triclinic C₁₄H₁₇N₃O₂ [P1̄] by r2SCAN+rVV10 → formation energy relative to the convex hull 254 meV atom⁻¹, cohesion energy 4.74 eV/atom, crystallographic density Dx 1.27 g/cm³
trigonal Mg₂GeI₆ [P3̄1m] by r2SCAN+rVV10 → formation energy relative to the convex hull 2 meV atom⁻¹, cohesion energy 2.74 eV/atom, crystallographic density Dx 4.68 g/cm³, formation energy with SOC -0.898 eV/atom
tetragonal Rb₂LaGaO₄ [I4̄] by r2SCAN meta-GGA → formation energy relative to the convex hull 83 meV atom⁻¹, cohesion energy 4.79 eV/atom, crystallographic density Dx 4.62 g/cm³
CsGe2Cl5 [I4/mcm] by r2SCAN+rVV10 → formation energy relative to the convex hull 15 meV atom⁻¹, cohesion energy 3.28 eV/atom, crystallographic density Dx 3.30 g/cm³
triclinic C₂₆H₃₄Cl₄NOPPd [P1] by r2SCAN+rVV10 → formation energy relative to the convex hull 159 meV atom⁻¹, cohesion energy 4.57 eV/atom, crystallographic density Dx 1.59 g/cm³
monoclinic K₃Na₂NpO₆ [C2/m] by r2SCAN meta-GGA → formation energy relative to the convex hull 8 meV atom⁻¹, cohesion energy 4.41 eV/atom, crystallographic density Dx 4.44 g/cm³, formation energy with SOC -2.269 eV/atom
trigonal CaAcPuO₆ [P3̄1c] by r2SCAN+U → formation energy relative to the convex hull 34 meV atom⁻¹, crystallographic density Dx 6.84 g/cm³
monoclinic C₈H₇Co₂O₆P [Cc] by r2SCAN+rVV10 → formation energy relative to the convex hull 150 meV atom⁻¹, cohesion energy 5.22 eV/atom, crystallographic density Dx 2.51 g/cm³